With r²SCAN, we obtain for Ta2VRh9 [P4/mmm] a 5d orbital population per Ta atom (occupied states) of 3.7, an E_F-referenced center of mass of the occupied Ta 5d partial DOS of -3.41 eV, a 3d orbital population per V atom (occupied states) of 3.7, an E_F-referenced center of mass of the occupied V 3d partial DOS of -2.38 eV, a 4d orbital population per Rh atom (occupied states) of 8.2 and an E_F-referenced center of mass of the occupied Rh 4d partial DOS of -3.12 eV.
Calculations on tetragonal Eu3Ta2O8 (europium tantalum oxide) [No. 88] with r²SCAN yield a ρ_calc of 8.52 g/cc, a ΔE vs. competing phases of 62 meV atom⁻¹ and a cohesive energy (E_coh) of 6.71 eV/atom.
With r²SCAN+U, we obtain for triclinic Ti5O9 (titanium oxide) [No. 2] an energy above the hull (EAH) of 2 meV atom⁻¹ and a ρ_calc of 4.25 g/cc. In the lab, it shows a density of 4.31 g/cm³ (triclinic, X-ray density).
Calculations on rhombohedral In3CrS6 (indium chromium sulfide) [No. 146] with r²SCAN shifted to the HSE06 gap yield a theoretical optical absorption onset relative to E_g of 0.17 eV, a threshold energy for direct absorption of 10 per micrometer of 2.80 eV, a direct contribution to the absorption coefficient at 589 nm of 0.00 per μm and a maximum theoretical PV efficiency for a 0.5-micrometer-thick absorber (direct absorption only) of 12.9 %.
With r²SCAN, we obtain for orthorhombic intermetallic Sr2RhPtZn [No. 44] a reflectance dip wavelength of 460 nm and a reflectivity at the dip of 42 %.
With r²SCAN, we obtain for monoclinic ZnMnSi2O6 [No. 15] a frequency of the lowest Γ-point optical mode of 103 cm^-1.
With r²SCAN, we obtain for tetragonal ScNiRuSi2 (scandium nickel ruthenium silicide) [No. 119] an elastic stiffness constant C11 of 258 GPa, an elastic stiffness constant C12 of 139 GPa, an elastic stiffness constant C13 of 107 GPa, an elastic stiffness constant C33 of 299 GPa, an elastic stiffness constant C44 of 84.3 GPa and an elastic stiffness constant C66 of 123 GPa.
Calculations on orthorhombic intermetallic Pt2Ni [No. 71] (ISPIN = 1) with RPA@PBEsol (remark: doubtful: it includes the strain energy of another functional's geometry) yield a total energy relative to the FM-initialised calculation of 141.3 meV per Ni atom.
Calculations on interstitial Li in Ti(SeO3)2 [P21/c] with HSE06 (remark: further charges may be stable) yield a (+1/0) donor level above the valence band of 3.42 eV and a (+1/0) donor level below the conduction band of 0.61 eV.
Calculations on monoclinic Au5SnSb2 (gold tin antimonide) [No. 11] with r²SCAN yield an electric field gradient V_zz at Sn of -8.39 ×10²¹ V/m², a η_Q(Sn) of 0.74, an electric field gradient V_zz at Sb of 3.67 ×10²¹ V/m², a η_Q(Sb) of 0.99, an unsigned quadrupole coupling constant (QCC) of Sb of 48.2 MHz and a highest zero-field quadrupole resonance frequency of the Sb nuclei of 12.8 MHz.
Calculations on a RhAs contact on ZnTe(110) with r²SCAN with HSE06 band edges (remark: this method failed its lab check) yield an n-type SBH of 1.14 eV and a p-type SBH of 0.82 eV.
With r²SCAN, we obtain for La2RhPtP2 [P-6m2] a (ρλ)_max (worst transport axis) of 449 ×10⁻¹⁶ Ω m².
With r²SCAN, we obtain for tetragonal MgAu2F8 (magnesium gold fluoride) [No. 82] an effective mass of electrons of 5.60 mₑ.
Calculations on DyErSe2Br2 [Pmm2] with r²SCAN+rVV10 yield an electron effective mass along [100] of 0.69 mₑ, an electron effective mass along the c axis of 1.0 mₑ and a m_e* along b of 1.3 mₑ.
With r²SCAN with spin–orbit coupling, we obtain for C18H12CuIN6S2 [P-1] a band gap E_g including spin-orbit coupling (r2SCAN) of 0.95 eV.
Calculations on KLiMn2Si4O12 [C2/m] with r²SCAN+U yield an average Bader volume of K of 20.4 Å3, an average Bader volume of Li of 3.0 Å3, an average Bader volume of Mn of 8.0 Å3, an average Bader volume of Si of 2.8 Å3 and an average Bader volume of O of 15.5 Å3.
With r²SCAN with spin–orbit coupling, we obtain for free holes in orthorhombic PtGeSe [No. 29] (remark: The undoped crystal's own electrons and holes change the coefficient by 10 μV/K or more up to 10¹⁸ per cm³ at 600 K and up to 10¹⁹ at 900 K, and the second set's often at heavier doping and lower temperature too. Those values, of which some even have their sign reversed, hang on the gap, and on giving electrons and holes the same relaxation time. r2SCAN usually makes a gap too narrow. HSE06 gives these bands a gap of 0.86 eV) a maximum power factor divided by relaxation time at room temperature of 26 ×10¹⁰ W/(m K² s), a maximum power factor divided by relaxation time at 600 K of 60 ×10¹⁰ W/(m K² s) and a maximum power factor divided by relaxation time at 900 K of 83 ×10¹⁰ W/(m K² s).
Calculations on monoclinic Sc8C5 (scandium carbide) [No. 12] with r²SCAN yield a mean Bader effective charge Q_B of Sc of 1.45 e and a mean Bader effective charge Q_B of C of -2.32 e.
With r²SCAN+rVV10, we obtain for orthorhombic Ta3N5(001) covered by tetragonal Nb5Si3(101) (remark: this method failed a lab check: work of separation) an interface separation energy of 3.26 J m⁻².
With r²SCAN+U+rVV10, we obtain for trigonal PbMnVCl6 (lead manganese vanadium chloride) [No. 163] a highest spin moment in any atom-centred sphere of 4.49 μB.
Calculations on substitutional hafnium on the magnesium site (HfMg) in cubic ordered Mg0.125Zn0.875Se [No. 216] with r²SCAN with HSE06 band edges (remark: further charges may be stable) yield a (+2/+1) double donor level above the valence band of 1.72 eV and a (+2/+1) double donor level below the conduction band of 0.77 eV.
Calculations on triclinic RbCdGeAs2 [No. 2] with HSE06 yield a theoretical VBM–CBM gap of 1.35 eV.
With r²SCAN, we obtain for VSbO4 [I41md] (remark: without LO-TO splitting) a maximum zone-center phonon frequency (no LO-TO splitting) of 759 cm^-1.
Calculations on orthorhombic intermetallic LaRhPdAu [No. 47] with r²SCAN yield an interband ε_2 at 0.5 eV of 3.1, an interband ε_2 at 0.75 eV of 5.8, an interband ε_2 at 1 eV of 9.2, an interband ε_2 at 1.25 eV of 8.1, an interband ε_2 at 1.5 eV of 11 and an interband ε_2 at 2 eV of 23.
With r²SCAN, we obtain for NiCuZn2 [Fm-3m] an average volume per atom of 12.0 A^3/atom.
Calculations on free holes in monoclinic ordered ZnGeAs1.5P0.5 [No. 5] with r²SCAN with spin–orbit coupling (remark: The undoped crystal's own electrons and holes change the coefficient by 10 μV/K or more up to 10¹⁸ per cm³ at 900 K, and the second set's often at heavier doping and lower temperature too. Those values hang on the gap, and on giving electrons and holes the same relaxation time. r2SCAN usually makes a gap too narrow. HSE06 gives these bands a gap of 1.30 eV) yield a (S²σ/τ)_max at room temperature subject to abs(S) ≥ 100 μV/K of 7.5 ×10¹⁰ W/(m K² s) and a (S²σ/τ)_max at T = 600 K subject to abs(S) ≥ 100 μV/K of 32 ×10¹⁰ W/(m K² s).
With r²SCAN, we obtain for Cr3GaC2 [P63/mmc] a theoretical VBM–CBM gap of 0.00 eV.
Calculations on a tin-on-sulfur antisite defect (SnS) in olivine-type Mg2SnS4 (8d: 0.17, 0.5, 0.24) with DD-RSH-CAM yield a (+1/0) donor level above the valence band of 2.50 eV and a (+1/0) donor level below the conduction band of 1.38 eV.
With r²SCAN, we obtain for ScHfFeIr [F-43m] a Sc 3d PDOS at E_F (states/eV/Sc atom) of 0.12, a Hf 5d PDOS at E_F (states/eV/Hf atom) of 0.18, a Fe 3d PDOS at E_F (states/eV/Fe atom) of 0.41 and an Ir 5d PDOS at E_F (states/eV/Ir atom) of 0.15.
With r²SCAN+rVV10, we obtain for ZnAlSbTe [R3m] a bulk modulus B of 54 GPa.
With a photodiode's simulation (drift-diffusion, with HSE06's gap and carriers and r²SCAN's spectrum), we obtain for CuZn2InSe4 [I-42m] an efficiency-bandwidth product of 0.00 GHz and a QE (λ = 980 nm) of 0.00 %.
With HSE06, we obtain for monoclinic K2ThSnS4 (potassium thorium tin sulfide) [No. 10] a theoretical VBM–CBM gap of 1.91 eV.